Calculated properties

Ca2MgPd6 (Fm-3m) by r²SCAN => total magnetic moment per formula unit 0.00 μB
Pd₃Co₄Fe (I4/mmm) by PBEsol (remark: doubtful; another spin order may be lower) => total magnetic moment per formula unit 10.75 μB
Zr₄CrCa₂₃O₃₂ (P2/m) by r2SCAN0 (remark: the magnetic order is undecided) => total magnetic moment per formula unit 4.00 μB
MoVTi₃ (P2₁/m) by r²SCAN => total magnetic moment per formula unit 0.00 μB